Tl3Bi3UTe8 (space group R-3m, rhombohedral); r2SCAN+rVV10; maximum local spin magnetic moment μ_spin within a sphere: 2.19 μB
Ho3CuSiS7 (space group P6_3, hexagonal); r2SCAN (remark: signs depend on the cell's orientation); piezoelectric constant d14: -2.0 pC/N; piezoelectric constant d15: -7.3 pC/N; piezoelectric constant d31: -13.7 pC/N; piezoelectric constant d33: 36.3 pC/N
MgZn2SeTe2 (space group P3m1); r2SCAN; computed bandgap energy: 1.1 eV
Ba2EuSbO6 (space group Fm-3m); r2SCAN; formation enthalpy: -2.7 eV per atom
LiCu3ZrS4 (space group P-43m, cubic); r2SCAN shifted to the HSE06 gap; direct-transition absorption onset at α = 10 × 10⁴ cm⁻¹: 3.75 eV; α_dir(589 nm): 0.00 per μm; maximum theoretical PV efficiency for a 0.5-micrometer-thick absorber (direct absorption only): 2.4 %
Pd4GeSi (space group P4/mmm); MS0 (remark: doubtful); density of states N(E) averaged over approximately EF ± 0.2 eV: 0.316 states/eV per atom
Cs3RbAu2Bi2 (space group Pm); r2SCAN+rVV10; atomic volume: 42 Å³ per atom
Sr5SeS4 (space group C2/m, monoclinic), for T = 300 K; r2SCAN+rVV10; lattice thermal conductivity (κl) along [100]: 7.4 W/mK; κ_lat (b axis): 8.8 W/mK; lattice thermal conductivity along [001]: 7.7 W/mK
In2VBr6 (space group R3, rhombohedral); r2SCAN+U+rVV10; minimum vanadium–bromine bond distance d_min: 2.64 angstrom; minimum indium–bromine bond distance d_min: 2.69 angstrom
Co3NiAl8 (space group Pm-3m, cubic); PET-OMat-S (machine-learned potential); bulk modulus: 113 GPa
spinel CdAl2S4(110) (space group Fd-3m, cubic); r2SCAN (remark: may be polar); γ_surf: 0.7 J m⁻²
Y5IrSe4 (space group I4/mmm, tetragonal); r2SCAN; ωp: 3.37 eV; rms Fermi velocity ⟨v_F²⟩^(1/2): 5.15 ×10⁵ m/s; ρ0 × λ: 24.9 ×10⁻¹⁶ Ω m²; smallest principal plasma frequency: 1.32 eV; max. plasma freq.: 4.02 eV; resistivity × MFP along the best axis: 18.0 ×10⁻¹⁶ Ω m²
K2Pd3PtSe6 (space group P-3m1, trigonal); HSE06; computed minimum direct band gap: 1.93 eV
Na3As-type Li3P, interstitial phosphorus (P_i), growth conditions most conducive to defect formation; r2SCAN with HSE06 band edges (remark: further charges may be stable); formation energy ΔEf with the Fermi level at the center of the bandgap: 1.98 eV
Ti3MoAl2 (space group Cmmm, orthorhombic); r2SCAN; D_calc: 5.09 g/cc; cohesive energy (E_coh): 4.89 eV per atom; density of states at the Fermi level: 0.274 per eV per atom
Hg2Zn4S3Te3 (space group P3m1); PET-OMAD-S (machine-learned potential); Hill-averaged shear modulus GH: 18.28 GPa; Young's modulus (Voigt–Reuss–Hill average): 49.21 GPa; single-crystal elastic constant C11: 77.68 GPa; single-crystal elastic constant C12: 39.97 GPa; single-crystal elastic constant C13: 35.79 GPa; single-crystal elastic constant C33: 104.7 GPa